Simulation summary

Q: What does r²SCAN give for PbGe3Te4 (Cm)?
A: The volume of the conventional unit cell is 483.4 Å³ and the number of formula units Z is 2.

Task: estimate the LDA result for rhombohedral Sc2InAlO6 (R3).
Answer: unit cell volume (hexagonal axes, 30 atoms) 321.0 Å³